{"compound": "PbFI", "space_group": "P4/nmm, No. 129", "method": "GLLB-SC", "reciprocal of the direction-averaged inverse hole effective mass [m₀]": 1.055}